Simulation summary

* orthorhombic InGa2P2Sb in Imm2, -1.5% strain applied along the [010] axis: LDA theoretical minimum vertical band gap 0.192 eV
* orthorhombic vanadia in Cmcm: HSE electronic part of the relative permittivity (εel) 3.93, refractive index 1.98, linear birefringence 0.468, normal-incidence reflectivity from ε∞ 0.109, electronic polarisability 11.5 Å³ per formula unit [lab value: V2O5 (Pmmn): electronic permittivity = 4, refractive index = 2.42]
* tetragonal ordered Mg0.5Cd0.5Se in P-4m2, +1.5% biaxial (100) strain at constant perpendicular cell length: r²SCAN frequency of the lowest Γ-point optical mode (negative values denote imaginary frequencies) 42.45 cm⁻¹, mean clamped-ion dielectric constant 5.221, orientationally averaged refractive index in the long-wavelength limit 2.285
* cubic antiperovskite Ca3PN, holes: r²SCAN + spin-orbit coupling absolute Seebeck coefficient S(T = 900 K) at doping level N = 1e+18 cm⁻³ 617 μV/K, absolute Seebeck coefficient S(T = 900 K) at doping level N = 1e+19 cm⁻³ 428 μV/K, absolute Seebeck coefficient S(T = 900 K) at doping level N = 1e+20 cm⁻³ 237 μV/K, absolute Seebeck coefficient S(T = 900 K) at doping level N = 1e+21 cm⁻³ 91 μV/K